crystal & symmetry & functional & DMFT mass renormalization & DMFT Sommerfeld coefficient Cel/T per formula unit [mJ/(mol K²)] & instantaneous on-site magnetic moment m_inst (DMFT) [μ_B] & DMFT local moment m_loc on long timescales [μ_B] & gap in the paramagnetic DMFT spectral function [eV] \\
\hline
InNb2O6 & C2/m & r2SCAN+DMFT at 600 K, paramagnetic & 1.04 & 9.1 & 1.36 & 0.09 & 0.0 \\